When FeKTeO6 (P312) is calculated with r2SCAN+U, the distance to the convex hull is 80 meV/atom, the volumetric mass density is 3.99 g/cm3 and the formation energy per atom including spin-orbit coupling is -1.304 eV atom⁻¹.

When BiGeTe3 (R-3) is calculated with r2SCAN+rVV10, the ΔH_f is -0.19 eV atom⁻¹.

When KNa2PO3S (Cm) is calculated with r2SCAN shifted to the HSE06 gap, the zero-frequency electronic refractive index is 1.66, the ε_∞ is 2.77, the 589 nm refractive index is 1.69, the zero-frequency electronic birefringence Δn(0) is 0.098, the refractive-index anisotropy at 589 nm is 0.107 and the Abbe value is 42.

When a neutral Ca vacancy (V_Ca) in PtCaRa2O6 (Fm-3m) (40-atom supercell) is calculated with DFT (PBEsol), the electronic DOS in a window of about ±0.4 eV centered on the Fermi energy is 0.673 states/eV per atom.

Experimentally, unstrained SiC (4H, P63mc) has a thermal conductivity of 345 W/(m K) (single crystal, along c, 300 K, semi-insulating). Experimentally, unstrained SiC (6H, P63mc) has a thermal conductivity of 4.9 W/(cm K), or 490 W/(m K) (300 K) and a thermal conductivity of 4.9 W/(cm K) (in the basal plane, 298 K). We ran DFT (PBEsol) on 2H-SiC (P63mc) (+0.8% uniaxial strain along [1-100]) and found that its frequency of the lowest Γ-point optical mode (negative values denote imaginary frequencies) is 252.8 cm-1, its mean phonon thermal conductivity κ_ph at a temperature of 300 K is 466.5 W m-1 K-1, its in-plane (⊥ c) lattice thermal conductivity at 300 K is 489.5 W m-1 K-1, its κ_L along the c axis at 300 K is 420.6 W m-1 K-1 and its directionally averaged lattice thermal conductivity at 300 K without isotope scattering is 525.8 W m-1 K-1.

We ran SCAN on SnAgCsCl6 (P312) (remark: doubtful: it includes the strain energy of another functional's geometry) and found that its ΔH_f is -1.32 eV atom⁻¹.

Experiment gives In2CaS4 (spinel, Fd-3m) a density of 4.198 g/cm³ (X-ray density). When In2CaS4 (Cmcm) is calculated with DFT (r2SCAN), the distance to the convex hull is 27 meV/atom, the energy of cohesion is 3.90 eV atom⁻¹ and the volumetric mass density is 4.34 g/cm3.

We ran HSE06@PBE on CdMg2GeO4 (Cm) and found that its calculated direct band gap is 2.034 eV.